Computed values

Formula & Space group & Theory & Result \\
\hline
PBr$_{7}$ & Pnma & r²SCAN+rVV10 & mean Bader basin volume (P) 12.6 Å³; mean Bader basin volume (Br) 34.9 Å³ \\
Sc$_{2}$RuGa$_{8}$ & P4/mmm & r²SCAN & mean Bader basin volume (Sc) 11.3 Å³; mean Bader basin volume (Ru) 19.1 Å³; mean Bader basin volume (Ga) 18.0 Å³ \\
C18H14BrNO2S & P-1 & r²SCAN+rVV10 & mean Bader basin volume (C) 10.3 Å³; mean Bader basin volume (H) 6.3 Å³; mean Bader basin volume (O) 16.4 Å³; mean Bader basin volume (N) 15.2 Å³; mean Bader basin volume (S) 23.0 Å³; mean Bader basin volume (Br) 35.9 Å³ \\
Sr$_{3}$Ge$_{5}$ & Cmcm & r²SCAN & mean Bader basin volume (Sr) 20.2 Å³; mean Bader basin volume (Ge) 29.1 Å³ \\
PdGaAl & I4mm & r²SCAN & mean Bader basin volume (Pd) 20.7 Å³; mean Bader basin volume (Ga) 15.7 Å³; mean Bader basin volume (Al) 8.5 Å³ \\
ordered MnGa$_{0.5}$Al$_{0.5}$ & P4/mmm & r²SCAN & mean Bader basin volume (Mn) 13.9 Å³; mean Bader basin volume (Ga) 17.0 Å³; mean Bader basin volume (Al) 11.0 Å³ \\
CsNaB$_{2}$Cl$_{8}$ & P$\bar{3}$ & r²SCAN+rVV10 & mean Bader basin volume (Cs) 35.2 Å³; mean Bader basin volume (Na) 9.6 Å³; mean Bader basin volume (B) 2.5 Å³; mean Bader basin volume (Cl) 30.4 Å³ \\
Sc$_{6}$Zn$_{2}$Al & Immm & r²SCAN & mean Bader basin volume (Sc) 16.3 Å³; mean Bader basin volume (Zn) 27.9 Å³; mean Bader basin volume (Al) 39.0 Å³ \\
C10H18N2O5 & P21 & r²SCAN+rVV10 & mean Bader basin volume (C) 7.2 Å³; mean Bader basin volume (H) 5.4 Å³; mean Bader basin volume (O) 16.5 Å³; mean Bader basin volume (N) 12.7 Å³ \\
ScZr$_{2}$Pd$_{9}$ & P4/mmm & r²SCAN & mean Bader basin volume (Sc) 10.0 Å³; mean Bader basin volume (Zr) 12.4 Å³; mean Bader basin volume (Pd) 17.3 Å³ \\
Ca$_{2}$PtSnO$_{6}$ & P2$_{1}$/c & r²SCAN & mean Bader basin volume (Ca) 11.3 Å³; mean Bader basin volume (Pt) 12.5 Å³; mean Bader basin volume (Sn) 9.8 Å³; mean Bader basin volume (O) 12.5 Å³ \\
C$_{6}$H$_{4}$ClNO$_{3}$ & P2$_{1}$/c & r²SCAN+rVV10 & mean Bader basin volume (C) 8.4 Å³; mean Bader basin volume (H) 3.6 Å³; mean Bader basin volume (O) 16.8 Å³; mean Bader basin volume (N) 13.3 Å³; mean Bader basin volume (Cl) 27.6 Å³ \\
HfIrCuIn & F$\bar{4}$3m & r²SCAN & mean Bader basin volume (Hf) 13.2 Å³; mean Bader basin volume (Ir) 23.4 Å³; mean Bader basin volume (Cu) 14.1 Å³; mean Bader basin volume (In) 16.1 Å³ \\
Y2Cu2SnSi & P-6m2 & r²SCAN & mean Bader basin volume (Y) 16.0 Å³; mean Bader basin volume (Cu) 17.9 Å³; mean Bader basin volume (Sn) 28.7 Å³; mean Bader basin volume (Si) 25.5 Å³ \\
YRhB4 & Pbam & r²SCAN & mean Bader basin volume (Y) 12.5 Å³; mean Bader basin volume (Rh) 14.4 Å³; mean Bader basin volume (B) 8.6 Å³ \\
Ti$_{3}$V$_{3}$Ge$_{5}$ & C2/m & r²SCAN & mean Bader basin volume (Ti) 10.9 Å³; mean Bader basin volume (V) 11.0 Å³; mean Bader basin volume (Ge) 19.3 Å³ \\
C$_{13}$H$_{19}$ClO$_{3}$ & P2$_{1}$ & r²SCAN+rVV10 & mean Bader basin volume (C) 7.5 Å³; mean Bader basin volume (H) 6.5 Å³; mean Bader basin volume (O) 15.1 Å³; mean Bader basin volume (Cl) 30.9 Å³ \\
C6H5F4NO3S & P21/c & r²SCAN+rVV10 & mean Bader basin volume (C) 9.4 Å³; mean Bader basin volume (H) 5.4 Å³; mean Bader basin volume (O) 17.8 Å³; mean Bader basin volume (N) 9.0 Å³; mean Bader basin volume (S) 4.8 Å³; mean Bader basin volume (F) 14.8 Å³ \\
Mn$_{6}$OF$_{11}$ & Cm & r²SCAN+U & mean Bader basin volume (Mn) 9.8 Å³; mean Bader basin volume (O) 15.0 Å³; mean Bader basin volume (F) 14.2 Å³ \\
KSmPdO$_{3}$ & C2/m & r²SCAN & mean Bader basin volume (K) 18.6 Å³; mean Bader basin volume (Sm) 15.4 Å³; mean Bader basin volume (Pd) 17.0 Å³; mean Bader basin volume (O) 13.6 Å³ \\
Cs$_{2}$CaZn$_{2}$O$_{4}$ & C2/m & r²SCAN & mean Bader basin volume (Cs) 30.3 Å³; mean Bader basin volume (Ca) 11.9 Å³; mean Bader basin volume (Zn) 10.9 Å³; mean Bader basin volume (O) 15.9 Å³ \\
TaV$_{2}$Ga$_{2}$ & C2/m & r²SCAN & mean Bader basin volume (Ta) 17.0 Å³; mean Bader basin volume (V) 12.1 Å³; mean Bader basin volume (Ga) 16.4 Å³ \\
Ba$_{2}$CaZn$_{6}$ & P6/mmm & r²SCAN & mean Bader basin volume (Ba) 28.6 Å³; mean Bader basin volume (Ca) 16.6 Å³; mean Bader basin volume (Zn) 27.1 Å³ \\
La5Al2Sn2 & Cmce & r²SCAN & mean Bader basin volume (La) 27.2 Å³; mean Bader basin volume (Al) 36.2 Å³; mean Bader basin volume (Sn) 44.0 Å³ \\